Q: What does optPBE-vdW give for FePd2Au in R-3m?
A: The volume of the conventional unit cell (hexagonal axes) is 186.4 Å³, the number of atoms in the cell is 12 and the volume per atom is 15.53 Å³.

Task: estimate the r2SCAN+rVV10 result for PbLa2Br2 in P-3m1.
Answer: volume of the conventional unit cell 176.0 Å³ and number of atoms in the cell 5

Q: What does r2SCAN+rVV10 give for Rb₃LaU₂S₆ in C2/m?
A: The volume of the conventional unit cell (Z = 2) is 700.8 Å³.

Task: estimate the DFT-r2SCAN result for Ni₆PtGe₄ in P3m1.
Answer: volume of the conventional unit cell (11 atoms) 144.2 Å³

Q: What does DFT-r2SCAN give for PtZnIn₄ in P4/mmm?
A: The volume of the conventional unit cell is 134.0 Å³ and the number of atoms in the cell is 6.

Task: estimate the DFT-PBEsol result for rock salt TaC.
Answer: volume of the conventional unit cell 87.83 Å³ and number of atoms in the cell 8

Q: What does DFT-PBEsol give for NbV₃As₄Te₄ in C2?
A: The volume of the conventional unit cell (Z = 2) is 459.8 Å³.

Task: estimate the DFT-PBEsol result for GeC₇ in Cm.
Answer: volume of the conventional unit cell (16 atoms) 114.3 Å³ and volume per atom 7.147 Å³

Task: estimate the DFT-r2SCAN result for Na3TmSc2Se6 in C2/m.
Answer: volume of the conventional unit cell 566.2 Å³ and number of atoms in the cell 24

Task: estimate the r2SCAN0 result for Ba₄Ru₃O₁₀ in Cmce.
Answer: volume of the conventional unit cell (68 atoms) 1003 Å³

Task: estimate the DFT-r2SCAN result for MnPt in Pmma.
Answer: volume of the conventional unit cell (Z = 2) 60.24 Å³

Task: estimate the DFT-r2SCAN result for LaCu₂O₄ in I4₁/a.
Answer: volume of the conventional unit cell 336.3 Å³, number of atoms in the cell 28 and volume per atom 12.01 Å³